At the r2SCAN level, orthorhombic BaGeN2 (space group Cmce) shows a vibrational free energy (50 K) of 61 meV/atom, a vibrational free energy (100 K) of 58 meV/atom, a vibrational free energy (200 K) of 45 meV/atom, a vibrational free energy (298 K) of 24 meV/atom, a vibrational free energy (600 K) of -78 meV/atom and a vibrational free energy (1000 K) of -269 meV/atom. At the r²SCAN+rVV10 level, orthorhombic CuCeCsS3 (space group Cmcm) shows a vibrational free energy (50 K) of 30 meV/atom, a vibrational free energy (100 K) of 25 meV/atom, a vibrational free energy (200 K) of 4 meV/atom, a vibrational free energy (298 K) of -28 meV/atom, a vibrational free energy (600 K) of -168 meV/atom and a vibrational free energy (1000 K) of -413 meV/atom.